Simulation summary

r2SCAN with HSE06 band edges run on InAlP₂(001)/PdSi interface (remark: this method failed a lab check: a barrier's change between two contacts on one III–V crystal; this method failed a lab check: a barrier's change between two nitrides or other such compounds on Si or Ge) finished: Φ_Bn = 1.33 eV, Φ_Bp = 0.900 eV
r2SCAN+rVV10 with HSE06 band edges run on P6/mmm YSi2(10-10) on R-3m NaHoS2(10-14) (remark: this method failed a lab check: a barrier's change between two metals on one substrate; 4f levels left out) finished: Φ_Bn = 0.90 eV, Φ_Bp = 2.21 eV
r2SCAN+rVV10 with HSE06 band edges run on P4₂/nmc ZrO₂(100) contacted by Cmcm Hf₃AlN(010) (remark: this method failed a lab check: a barrier's change between two metals on one substrate) finished: Φ_Bn = 0.94 eV, Φ_Bp = 4.76 eV
r2SCAN with HSE06 band edges run on ZnO(0001)/IrSn₂ interface (remark: this method failed its lab check) finished: Φ_Bn = -0.59 eV, Φ_Bp = 3.09 eV
r2SCAN+rVV10 with HSE06 band edges run on polar orthorhombic hafnia-structured HfO₂(210)–Pd(111) interface finished: Φ_Bn = 3.39 eV
r2SCAN+rVV10 with HSE06 band edges run on Fm3̄m K₂SiF₆(110) contacted by P6₃/mmc Mo₂GaC(0001) (remark: this method failed a lab check: a barrier's change between two metals on one substrate) finished: Φ_Bn = 2.70 eV, Φ_Bp = 7.50 eV
r2SCAN with HSE06 band edges run on InAlP₂(001)/Ti₃Cu₄ interface (remark: this method failed its lab check) finished: Φ_Bn = 0.95 eV, Φ_Bp = 1.29 eV
r2SCAN+rVV10 with HSE06 band edges run on Fm-3m ScS(100) on P-3m1 ZrSe2(0001) (remark: this method failed a lab check: a barrier's change between two metals on one substrate) finished: Φ_Bn = 0.129 eV, Φ_Bp = 0.717 eV